Computed values

At the r2SCAN level, LaYPd (P21/c) shows an imaginary part of the dielectric constant due to interband transitions at 0.5 eV of 78, an imaginary part of the dielectric constant due to interband transitions at 0.75 eV of 51, an imaginary part of the dielectric constant due to interband transitions at 1 eV of 39, an imaginary part of the dielectric constant due to interband transitions at 1.25 eV of 35, an imaginary part of the dielectric constant due to interband transitions at 1.5 eV of 27 and an imaginary part of the dielectric constant due to interband transitions at 2 eV of 15.
According to r2SCAN, CsCl-type AgZn has an imaginary part of the dielectric constant due to interband transitions at 0.5 eV of 2.4, an imaginary part of the dielectric constant due to interband transitions at 0.75 eV of 0.60, an imaginary part of the dielectric constant due to interband transitions at 1 eV of 0.28, an imaginary part of the dielectric constant due to interband transitions at 1.25 eV of 0.14, an imaginary part of the dielectric constant due to interband transitions at 1.5 eV of 0.09 and an imaginary part of the dielectric constant due to interband transitions at 2 eV of 1.9.
According to r²SCAN+U, MnCr2AsO8 (Cmmm) has an imaginary part of the dielectric constant due to interband transitions at 0.5 eV of 5.6, an imaginary part of the dielectric constant due to interband transitions at 0.75 eV of 4.5, an imaginary part of the dielectric constant due to interband transitions at 1 eV of 3.6, an imaginary part of the dielectric constant due to interband transitions at 1.25 eV of 1.7, an imaginary part of the dielectric constant due to interband transitions at 1.5 eV of 1.0 and an imaginary part of the dielectric constant due to interband transitions at 2 eV of 0.68.
According to r2SCAN, Ca2IrB10 (Pbam) has an imaginary part of the dielectric constant due to interband transitions at 3 eV of 7.4 and an imaginary part of the dielectric constant due to interband transitions at 5 eV of 6.0.
According to r2SCAN, Mg2AgBi (P4/mmm) has an imaginary part of the dielectric constant due to interband transitions at 3 eV of 14 and an imaginary part of the dielectric constant due to interband transitions at 5 eV of 4.1.
At the r2SCAN level, EuAl2Ge2 (P-3m1) shows an imaginary part of the dielectric constant due to interband transitions at 3 eV of 22 and an imaginary part of the dielectric constant due to interband transitions at 5 eV of 15.
At the r2SCAN level, Hf2FeAu (P4/mmm) shows an imaginary part of the dielectric constant due to interband transitions at 0.5 eV of 66, an imaginary part of the dielectric constant due to interband transitions at 0.75 eV of 45, an imaginary part of the dielectric constant due to interband transitions at 1 eV of 30, an imaginary part of the dielectric constant due to interband transitions at 1.25 eV of 20, an imaginary part of the dielectric constant due to interband transitions at 1.5 eV of 18 and an imaginary part of the dielectric constant due to interband transitions at 2 eV of 13.
At the r2SCAN level, Mg2NiRuGe2 (Ibam) shows an imaginary part of the dielectric constant due to interband transitions at 0.5 eV of 54, an imaginary part of the dielectric constant due to interband transitions at 0.75 eV of 35, an imaginary part of the dielectric constant due to interband transitions at 1 eV of 22, an imaginary part of the dielectric constant due to interband transitions at 1.25 eV of 19, an imaginary part of the dielectric constant due to interband transitions at 1.5 eV of 23 and an imaginary part of the dielectric constant due to interband transitions at 2 eV of 15.
At the r2SCAN level, InGa (P21/m) shows an imaginary part of the dielectric constant due to interband transitions at 0.5 eV of 69, an imaginary part of the dielectric constant due to interband transitions at 0.75 eV of 62, an imaginary part of the dielectric constant due to interband transitions at 1 eV of 51, an imaginary part of the dielectric constant due to interband transitions at 1.25 eV of 53, an imaginary part of the dielectric constant due to interband transitions at 1.5 eV of 54 and an imaginary part of the dielectric constant due to interband transitions at 2 eV of 25.
According to r2SCAN, LaYRhPd (F-43m) has an imaginary part of the dielectric constant due to interband transitions at 0.5 eV of 9.2, an imaginary part of the dielectric constant due to interband transitions at 0.75 eV of 22, an imaginary part of the dielectric constant due to interband transitions at 1 eV of 28, an imaginary part of the dielectric constant due to interband transitions at 1.25 eV of 23, an imaginary part of the dielectric constant due to interband transitions at 1.5 eV of 16 and an imaginary part of the dielectric constant due to interband transitions at 2 eV of 17.
According to r2SCAN, HfIr3Zn2 (Cmmm) has an imaginary part of the dielectric constant due to interband transitions at 3 eV of 15 and an imaginary part of the dielectric constant due to interband transitions at 5 eV of 12.
At the r2SCAN level, NdCo2Ge2 (I4/mmm) shows an imaginary part of the dielectric constant due to interband transitions at 3 eV of 10 and an imaginary part of the dielectric constant due to interband transitions at 5 eV of 10.
At the r2SCAN level, Ba6SrMg5 (Immm) shows an imaginary part of the dielectric constant due to interband transitions at 0.5 eV of 60, an imaginary part of the dielectric constant due to interband transitions at 0.75 eV of 39, an imaginary part of the dielectric constant due to interband transitions at 1 eV of 23, an imaginary part of the dielectric constant due to interband transitions at 1.25 eV of 17, an imaginary part of the dielectric constant due to interband transitions at 1.5 eV of 13 and an imaginary part of the dielectric constant due to interband transitions at 2 eV of 8.6.
According to r2SCAN, BaPdPt2In4 (R-3m) has an imaginary part of the dielectric constant due to interband transitions at 3 eV of 8.4 and an imaginary part of the dielectric constant due to interband transitions at 5 eV of 5.5.
At the r2SCAN level, LaNiCuAl2 (P4/nmm) shows an imaginary part of the dielectric constant due to interband transitions at 0.5 eV of 82, an imaginary part of the dielectric constant due to interband transitions at 0.75 eV of 48, an imaginary part of the dielectric constant due to interband transitions at 1 eV of 34, an imaginary part of the dielectric constant due to interband transitions at 1.25 eV of 25, an imaginary part of the dielectric constant due to interband transitions at 1.5 eV of 17 and an imaginary part of the dielectric constant due to interband transitions at 2 eV of 12.
At the r2SCAN level, La2MgZn4Ge3 (P-4m2) shows an imaginary part of the dielectric constant due to interband transitions at 0.5 eV of 58, an imaginary part of the dielectric constant due to interband transitions at 0.75 eV of 38, an imaginary part of the dielectric constant due to interband transitions at 1 eV of 36, an imaginary part of the dielectric constant due to interband transitions at 1.25 eV of 29, an imaginary part of the dielectric constant due to interband transitions at 1.5 eV of 24 and an imaginary part of the dielectric constant due to interband transitions at 2 eV of 22.
According to r2SCAN, Ba2Sr3Ga5Sn (P-6m2) has an imaginary part of the dielectric constant due to interband transitions at 3 eV of 13 and an imaginary part of the dielectric constant due to interband transitions at 5 eV of 5.3.
According to r2SCAN, IrCuGa3 (C2/m) has an imaginary part of the dielectric constant due to interband transitions at 3 eV of 15 and an imaginary part of the dielectric constant due to interband transitions at 5 eV of 10.
According to r²SCAN+rVV10, La4GeSe2S (Imma) has an imaginary part of the dielectric constant due to interband transitions at 0.5 eV of 11, an imaginary part of the dielectric constant due to interband transitions at 0.75 eV of 4.7, an imaginary part of the dielectric constant due to interband transitions at 1 eV of 2.5, an imaginary part of the dielectric constant due to interband transitions at 1.25 eV of 2.9, an imaginary part of the dielectric constant due to interband transitions at 1.5 eV of 4.8 and an imaginary part of the dielectric constant due to interband transitions at 2 eV of 6.3.
According to r2SCAN, Pt4GaGe (P4/mmm) has an imaginary part of the dielectric constant due to interband transitions at 3 eV of 12 and an imaginary part of the dielectric constant due to interband transitions at 5 eV of 7.7.
According to r2SCAN, Mg7In2 (P-31m) has an imaginary part of the dielectric constant due to interband transitions at 3 eV of 3.0 and an imaginary part of the dielectric constant due to interband transitions at 5 eV of 0.74.
At the r2SCAN level, RuPd2Al3 (P4/mmm) shows an imaginary part of the dielectric constant due to interband transitions at 0.5 eV of 41, an imaginary part of the dielectric constant due to interband transitions at 0.75 eV of 16, an imaginary part of the dielectric constant due to interband transitions at 1 eV of 14, an imaginary part of the dielectric constant due to interband transitions at 1.25 eV of 17, an imaginary part of the dielectric constant due to interband transitions at 1.5 eV of 15 and an imaginary part of the dielectric constant due to interband transitions at 2 eV of 14.
At the r2SCAN level, LuMg3Rh4 (R-3m) shows an imaginary part of the dielectric constant due to interband transitions at 3 eV of 8.8 and an imaginary part of the dielectric constant due to interband transitions at 5 eV of 6.8.
At the r2SCAN level, Mg2Ni2Ge (Immm) shows an imaginary part of the dielectric constant due to interband transitions at 0.5 eV of 51, an imaginary part of the dielectric constant due to interband transitions at 0.75 eV of 45, an imaginary part of the dielectric constant due to interband transitions at 1 eV of 26, an imaginary part of the dielectric constant due to interband transitions at 1.25 eV of 16, an imaginary part of the dielectric constant due to interband transitions at 1.5 eV of 13 and an imaginary part of the dielectric constant due to interband transitions at 2 eV of 11.